Calculated properties

Q: What does r2SCAN+rVV10 give for amorphous Si0.68Ca0.26B0.06O0.77N0.63 (remark: a learned potential made the glass)?
A: The vibrational entropy (300 K) is 1.68 k_B per atom and the zero-point vibrational energy is 99.0 meV/atom.

Task: estimate the r2SCAN result for YIrZn11 in C2/m, monoclinic.
Answer: energy above the convex hull 29 meV/atom, atomisation energy per atom 2.38 eV atom⁻¹, N(EF) 0.32 per eV per atom, unrenormalised electronic heat capacity coefficient 9.8 mJ/(mol K²), D_calc 8.41 g/cm³ and formation energy with SOC -0.266 eV atom⁻¹

Q: What does PET-OMat, harmonic, on a structure that the potential relaxed and DFT didn't give for Co2RhSb3 in P6_3/mmc, hexagonal?
A: The edge ratio ν_high/ν_low of the lowest-lying vibrational band gap predicted by an ML potential (1 for a gapless spectrum) is 1.12, the EZP (ML potential) is 27.1 meV/atom and the vibrational contribution to the entropy at T = 298 K (ML potential) is 217.2 J/(mol K).

Q: What does PBEsol+DMFT give for TiMo3 in Fm-3m, cubic?
A: The coefficient of the T-linear term in the electronic heat capacity is 8.476 mJ/(mol K²).

Q: What does r2SCAN give for NiGe2 in C2/m?
A: The energy above the convex hull is 150 meV/atom, the atomisation energy per atom is 4.16 eV atom⁻¹, the N(EF) is 0.30 per eV per atom, the unrenormalised electronic heat capacity coefficient is 2.13 mJ/(mol K²) and the D_calc is 7.52 g/cm³.

Q: What does r2SCAN+rVV10 give for AgZn2AlTe4 in I-42m, tetragonal?
A: The Cv(50 K) is 86.4 J/(mol K), the Cv(100 K) is 144.0 J/(mol K), the Cv(200 K) is 180.0 J/(mol K), the Cv(298 K) is 190.4 J/(mol K), the Cv(600 K) is 196.8 J/(mol K) and the Cv(1000 K) is 198.4 J/(mol K).

Task: estimate the r2SCAN result for Ca2Rh5GaP2 in P4/mbm, tetragonal.
Answer: energy above the convex hull 36 meV/atom, atomisation energy per atom 4.96 eV atom⁻¹, N(EF) 0.26 per eV per atom, unrenormalised electronic heat capacity coefficient 6.1 mJ/(mol K²) and D_calc 7.72 g/cm³

Q: What does PET-OMAD-S (machine-learned potential) give for ordered Ga0.25Al0.75P0.75As0.25 in Pmm2, orthorhombic?
A: The frequency of the lowest Γ-point optical mode (negative values denote imaginary frequencies) is 79.72 cm⁻¹, the average linear thermal expansion coefficient at 300 K is 3.361 ppm/K, the mode-averaged Grüneisen parameter at T = 300 K is 0.463, the heat capacity at 300 K under constant pressure is 42.86 J/(mol K) and the third-law entropy at 298.15 K is 49.42 J/(mol K).

Q: What does r2SCAN+rVV10 give for CdSnBi2 in I-42d, tetragonal?
A: The energy above the convex hull is 82 meV/atom, the atomisation energy per atom is 2.39 eV atom⁻¹, the N(EF) is 0.04 per eV per atom, the unrenormalised electronic heat capacity coefficient is 0.40 mJ/(mol K²), the D_calc is 7.18 g/cm³ and the formation energy with SOC is 0.084 eV atom⁻¹.

Task: estimate the PBEsol, quasi-harmonic to first order, at constant pressure, with the electrons' part, if any result for MoCoSi in Pnma, orthorhombic.
Answer: Cp at 300 K (PBEsol) 66.9 J/(mol K)

Task: estimate the r2SCAN result for FeCo2Pt3 in Cmmm, orthorhombic.
Answer: energy above the convex hull 20 meV/atom, atomisation energy per atom 5.42 eV atom⁻¹, N(EF) 0.55 per eV per atom, unrenormalised electronic heat capacity coefficient 7.74 mJ/(mol K²), D_calc 15.43 g/cm³ and formation energy with SOC -0.210 eV atom⁻¹

Task: estimate the PBEsol+DMFT result for Sc4Fe2O in I4/mmm, tetragonal.
Answer: coefficient of the T-linear term in the electronic heat capacity 49.693 mJ/(mol K²)